Calculated properties

formula & symmetry & system & method & remark & result & expt. \\
\hline
Pb2Bi2O7 & Cm & - & hybrid DFT (HSE06) & - & calculated minimum direct energy gap 1.76 eV; calculated band-gap energy (incl. SOC) 1.72 eV; calculated minimum direct band gap with spin-orbit coupling 1.72 eV & - \\
Ge$_{4}$Se$_{3}$S & P$\bar{1}$ & - & DFT (r2SCAN) & - & slope of the CB edge energy vs. temperature at T = 300 K in a fixed cell -0.14 meV/K; ZPR_c at fixed lattice constants -25 meV; CB edge energy shift ΔE$_{c}$ at 300 K excluding lattice expansion -56 meV & - \\
InAuMg$_{2}$Ba & I4mm & - & DFT (r2SCAN) & - & ε′(633 nm) -7.9; imaginary part of the dielectric function at 633 nm 15 & - \\
tin disulfide & R$\bar{3}$m & - & r2SCAN+D3(BJ) & - & cell length a 3.659 Å; cell length c 53.60 Å; calculated density 4.396 g/cm³; average nearest-neighbor distance 2.569 Å; smallest first-neighbour distance of tin 2.569 Å; first-shell Sn bond distance (max.) 2.569 Å & a = 3.64, c = 53 Å (rhombohedral R-3m); SnS2 (hexagonal, P-3m1): density 4.5 g/cm³ \\
insoluble anhydrite (calcium sulfate) & - & at a temperature of 600 K & DFT (r2SCAN) & - & b-axis lattice thermal conductivity 2.9 W/(m·K) & - \\
ScYCF$_{2}$ & P3m1 & - & DFT (r2SCAN) & - & position of the strongest Raman peak 283 cm^-1; integrated intensity of the strongest Raman line as a percentage of the total 54; scattering efficiency of the strongest Raman line 1200 ×10⁻⁹ per cm per sr; sum of the scattering efficiencies of all Raman lines 2300 ×10⁻⁹ per cm per sr; average high-frequency dielectric constant ε$_{∞}$ 6.43 & - \\
inverse trirutile MoCr$_{2}$O$_{6}$ & - & - & r2SCAN+U & - & Mo quadrupolar coupling magnitude 1.52 MHz; highest nuclear quadrupole resonance frequency of molybdenum 0.411 MHz & - \\
AlRb$_{6}$P$_{3}$ & P2$_{1}$/m & - & r2SCAN+rVV10 & - & average electron effective mass 0.29 mₑ & - \\
SrNa$_{2}$Br$_{4}$ & Pbam & - & DFT (r2SCAN) & - & average volume per atom 32 Å3/atom & - \\
Y2Si & Pnma & - & DFT (r2SCAN) & - & plasma energy 1.69 eV; RMS Fermi velocity 2.75 ×10⁵ m/s; ρ$_{0}$ × λ 52.3 ×10⁻¹⁶ Ω m²; minimum plasma energy ħω_p 1.19 eV; largest principal plasma frequency 2.14 eV; ρ × λ (best axis) 33.8 ×10⁻¹⁶ Ω m² & - \\
Nb3IrNi2 & P4/mmm & - & DFT (r2SCAN) & - & average volume per atom 15 Å3/atom & - \\
Ba4AuIn3 & P4/mmm & - & DFT (r2SCAN) & - & barium 5d density of states at the Fermi energy per eV per barium atom 0.58; gold 5d density of states at the Fermi energy per eV per gold atom 0.033; indium 5s density of states at the Fermi energy per eV per indium atom 0.044; indium 5p density of states at the Fermi energy per eV per indium atom 0.63 & - \\
ZnNi$_{2}$Ta & P4/mmm & - & DFT (r2SCAN) & - & ε′(633 nm) -6.5; imaginary part of the dielectric function at 633 nm 20 & - \\
CoMn$_{3}$As$_{2}$ & P$\bar{4}$m2 & - & DFT (r2SCAN) & - & Mn 3d orbital occupancy per atom 5.6; band center ε_3d − E$_{F}$ of occupied Mn states -3.59 eV; Co 3d orbital occupancy per atom 7.9; band center ε_3d − E$_{F}$ of occupied Co states -2.48 eV; As 4s orbital occupancy per atom 1.7; band center ε_4s − E$_{F}$ of occupied As states -12.55 eV & - \\
Pt$_{6}$CrW & P4/mmm & - & DFT (r2SCAN) & - & interband imaginary permittivity ε″ at 3 eV 25; interband imaginary permittivity ε″ at 5 eV 7.0 & - \\
Al$_{2}$Cu$_{2}$SeS$_{3}$ & C2 & - & hybrid DFT (HSE06) & - & net magnetization 0.0 μ_B/atom & - \\
SnAgCu$_{4}$ & F$\bar{4}$3m & - & DFT (r2SCAN) & - & net magnetization 0.0 μ_B/atom & - \\
K3BiAs6Se12 & P-3 & - & r2SCAN+rVV10 & - & single-crystal elastic constant C15 0.8 GPa & - \\
Cu2In2TeS3 & C2 & interstitial H & r2SCAN with HSE06 band edges & further charges may be stable & (-/+) charge transition level above the VBM 0.91 eV; (-/+) charge transition level below the CBM 0.13 eV & - \\
Cd$_{2}$K$_{3}$SbO$_{6}$ & C2/m & K on the Cd site (K$_{Cd}$), in the growth limit that most favours this defect & r2SCAN with HSE06 band edges & further charges may be stable & energy of formation for net charge -1 with the electron chemical potential at the VBM 2.63 eV & - \\
inverse Heusler GaCoFe$_{2}$ & - & - & BLYP & - & cell length a 5.821 Å & - \\
Ag2Au & I4/mmm & +1% biaxial strain in the (001) plane & hybrid DFT (HSE06) & - & average volume per atom 18 Å3/atom & - \\
BiN$_{2}$F$_{5}$ & Immm & (100)-plane biaxial strain: +3% & PET-OMat-S+D3(BJ) (machine-learned potential) & - & energy relative to the unstrained structure 1.511 meV atom⁻¹; direction-averaged in-plane stress σ$_{ip}$ (positive for tension) 0.399 GPa & - \\
monoclinic samarium oxymolybdate & - & at a temperature of 600 K & DFT (r2SCAN) & - & lattice heat conductivity 1.7 W/(m·K); κ$_{L}$ (isotopically pure) 1.8 W/(m·K); polycrystalline lattice thermal conductivity (100 nm grain size) 1.6 W/(m·K); lattice contribution to the thermal diffusivity 0.62 mm²/s; C$_{V}$/V 2.84 MJ/(m³ K); heat-capacity-weighted anharmonic linewidth-to-frequency ratio in percent 5.0 & - \\